{"compound": "Ag₂AsOF₅", "space_group": "#44", "method": "DFT-HSE06", "calculated direct band gap [eV]": 3.28, "calculated band gap in the presence of spin-orbit coupling [eV]": 3.21}
{"compound": "InGe2TaO8", "space_group": "I-4m2", "method": "DFT-r2SCAN", "average static dielectric constant": 14.3, "average polar phonon energy [meV]": 69, "mean phonon frequency [meV]": 50}
{"compound": "RhRuY₂", "space_group": "#123", "method": "DFT-r2SCAN", "Rh-site Vzz [×10²¹ V/m²]": -1.77, "ηQ(Rh)": 0.00}
{"compound": "Fe₂NaRbI₈", "space_group": "#147", "method": "r2SCAN+U+rVV10", "largest sphere-integrated spin magnetisation [Bohr magnetons]": 3.83}
{"compound": "B3 BeTe", "method": "DFT-r2SCAN", "specific heat capacity at 300 K [kJ/(kg K)]": 0.307}
{"compound": "AlLi₅O₄", "space_group": "#59", "method": "DFT-r2SCAN", "single-axis rms displacement u_rms (Li, 298 K) [Å]": 0.103, "single-axis rms displacement u_rms (Al, 298 K) [Å]": 0.067, "single-axis rms displacement u_rms (O, 298 K) [Å]": 0.079}
{"compound": "Al₄Mg₄Y₅", "space_group": "#87", "method": "DFT-r2SCAN", "C16 [GPa]": 7.3}
{"compound": "alpha-ZrSi", "space_group": "Pnma", "system": "(110) surface, 8.3 Å film", "method": "SG4", "calculated E_gap [eV]": 0.0, "lab value": "bulk ZrSi (B27, Pnma): band gap 0 eV (metallic, no gap)"}
{"compound": "Ir₆RhMn₂", "space_group": "#12", "method": "DFT-r2SCAN", "C44 [GPa]": 208, "C55 [GPa]": 203, "C66 [GPa]": 186, "C15 [GPa]": 10.7, "C25 [GPa]": 12.5, "C35 [GPa]": -7.8}
{"compound": "Ba3SrGa4Si4", "space_group": "P-6m2", "system": "-1.5% uniaxial strain along [0001]", "method": "DFT-PBEsol", "lowest zone-centre optic mode frequency (negative when imaginary) [cm⁻¹]": 27.38}
{"compound": "BeZn₄S₅", "space_group": "#119", "system": "Hᵢ", "method": "r2SCAN with HSE06 band edges", "FWHM at 300 K of the luminescence from electron capture by a centre of charge 0 [eV]": 0.53}
{"compound": "TaNO", "space_group": "C2/m", "system": "-2.4% biaxial strain in the (001) plane, other dimensions held", "method": "DFT-PBEsol", "ε(0)": 30}
{"compound": "ScCeK₂Se₄", "space_group": "#10", "method": "r2SCAN+rVV10", "cell volume per atom [Å3/atom]": 28}
{"compound": "Cu₂Ta", "space_group": "#191", "method": "DFT-r2SCAN", "cell volume per atom [Å3/atom]": 14}
{"compound": "Y₃As₂S", "space_group": "#164", "method": "DFT-r2SCAN", "cell volume per atom [Å3/atom]": 24}
{"compound": "BaSr4Ca5", "space_group": "P4/mmm", "method": "DFT-r2SCAN", "cohesive energy [eV per atom]": 1.93, "D_calc [g/cm^3]": 2.26}
{"compound": "U₃Si₂C₂", "space_group": "#139", "method": "DFT-r2SCAN", "formation energy per atom [eV per atom]": -0.4}
{"compound": "Ru₅Hf₂B₂Sb", "space_group": "#127", "method": "DFT-r2SCAN", "plasma frequency [eV]": 2.59, "√⟨v_F²⟩ [×10⁵ m/s]": 3.44, "resistivity–mean free path product (ρλ) [×10⁻¹⁶ Ω m²]": 28.0, "min. plasma freq. [eV]": 1.54, "max. plasma freq. [eV]": 3.93, "figure of merit ρλ along the optimal transport axis [×10⁻¹⁶ Ω m²]": 13.3}
{"compound": "Mn₂Ba₃O₈", "space_group": "#166", "method": "GW (G₀W₀@r2SCAN)", "calculated direct band gap [eV]": 3.38, "calculated band gap in the presence of spin-orbit coupling [eV]": 3.35, "QP renormalization factor Z_VBM": 0.73, "spectral weight of the quasiparticle peak at the CBM": 0.73}
{"compound": "Sn₂HfS₅Se", "space_group": "#8", "system": "under 0.5 GPa pressure", "method": "DFT (LDA)", "remark": "doubtful", "hole effective mass (harmonic mean over directions) [m_0]": 0.405}
{"compound": "Ni₂CrTi₃P₆O₂₄", "space_group": "#146", "method": "DFT-HSE06", "max. abs. magnetic moment per Cr atom (within atomic spheres) [Bohr magnetons]": 2.42, "max. abs. magnetic moment per Ni atom (within atomic spheres) [Bohr magnetons]": 1.78, "max. abs. magnetic moment per Ti atom (within atomic spheres) [Bohr magnetons]": 0.69}
{"compound": "Al₄Pd₂LaSi", "space_group": "#129", "method": "r2SCAN+D3(BJ)-ATM", "electronic density of states near the Fermi level (within about 0.4 eV) [states/eV per atom]": 0.330}
{"compound": "Co₈Ta", "space_group": "#139", "method": "PBEsol+DMFT", "largest long-lived d-shell local moment in the paramagnetic state [Bohr magnetons]": 0.581, "max. instantaneous d moment [Bohr magnetons]": 1.559, "m*/m_band": 1.951}
{"compound": "MnNiSi", "space_group": "Pnma", "method": "DFT-PBEsol", "majority-spin plasma energy [eV]": 2.4, "majority-spin electronic density of states N_↑(EF) [per eV per atom]": 0.11, "electron-phonon coupling strength in the majority-spin channel": 0.14, "electron–phonon transport coupling constant λtr for majority-spin carriers": 0.17, "minority-spin plasma energy [eV]": 1.4, "N(EF) for minority spin [per eV per atom]": 0.53}
{"compound": "Ba₈As₅O", "space_group": "#82", "method": "r2SCAN+rVV10", "Ba 5p PDOS per atom integrated over occupied states": 6.0, "band center ε_5p − EF of occupied Ba states [eV]": -12.95, "As 4s PDOS per atom integrated over occupied states": 1.8, "band center ε_4s − EF of occupied As states [eV]": -8.73, "As 4p PDOS per atom integrated over occupied states": 4.7, "band center ε_4p − EF of occupied As states [eV]": -0.74}
{"compound": "Hf3Ir2In3", "space_group": "P-62m", "method": "r2SCAN+DMFT at 600 K with a fixed double counting, paramagnetic", "DMFT gap in the paramagnetic phase [eV]": 0.0, "DMFT mass renormalization": 1.04, "DMFT electronic specific heat coefficient per formula unit [mJ/(mol K²)]": 6.4, "max. local √⟨m_z²⟩ (DMFT) [Bohr magnetons]": 1.30, "largest long-time local moment (z component, paramagnetic DMFT) [Bohr magnetons]": 0.06}
{"compound": "NiZrGe", "space_group": "#62", "method": "DFT-PBEsol", "electronic density of states near the Fermi level (within about 0.4 eV) [states/eV per atom]": 0.486}
{"compound": "TaNb2Mn3", "space_group": "P4/mmm", "method": "DFT-r2SCAN", "cell volume per atom [Å3/atom]": 14}
{"compound": "Zr2AuAg", "space_group": "Pmm2", "method": "PET-OMat-S (machine-learned potential)", "cell volume per atom [Å3/atom]": 20}
{"compound": "LiAtO3", "space_group": "P63", "method": "DFT-r2SCAN", "average electron effective mass [m_0]": 0.61}
{"compound": "BaAu2Se2", "space_group": "I41/amd", "method": "r2SCAN + spin-orbit coupling", "VB spin splitting [meV]": 0.00, "valence-band spin-splitting coefficient α [eV Å]": 0.00, "spin-orbit-induced spin splitting in the conduction band [meV]": 0.00, "conduction-band spin-splitting coefficient α [eV Å]": 0.00}
{"compound": "Mg₂RbCs₂Cl₇", "space_group": "#139", "method": "r2SCAN+rVV10", "shear modulus μ [GPa]": 10, "Young's modulus E [GPa]": 28}